Computed values

Within DFT-r2SCAN, Ir3Ca2Si (space group #194) is found to have a unit cell volume of 205.3 Å³, a number of atoms in the cell of 12 and a volume per atom of 17.11 Å³.

Within DFT-PBEsol, TaCo2 (space group I4/mmm) is found to have a unit cell volume of 76.35 Å³, a number of atoms in the cell of 6 and a volume per atom of 12.72 Å³.